Calculated properties

Task: estimate the r2SCAN meta-GGA result for hexagonal Pd2HfGa [P63/mmc].
Answer: optical reflectivity R at 450 nm 45 %, optical reflectivity R at 550 nm 35 %, optical reflectivity R at 633 nm 28 % and optical reflectivity R at 650 nm 32 %

Task: estimate the r2SCAN meta-GGA result for W2Mn3Co [R-3m].
Answer: optical reflectivity R at 450 nm 57 %, optical reflectivity R at 550 nm 59 %, optical reflectivity R at 633 nm 60 % and optical reflectivity R at 650 nm 60 %

Task: estimate the r2SCAN meta-GGA result for orthorhombic LaAl4 [Imma].
Answer: optical reflectivity R at 450 nm 70 %, optical reflectivity R at 550 nm 69 %, optical reflectivity R at 633 nm 68 % and optical reflectivity R at 650 nm 68 %

Task: estimate the r2SCAN meta-GGA result for LaNiCu2Al4 [R-3m].
Answer: optical reflectivity R at 450 nm 51 %, optical reflectivity R at 550 nm 52 %, optical reflectivity R at 633 nm 52 % and optical reflectivity R at 650 nm 51 %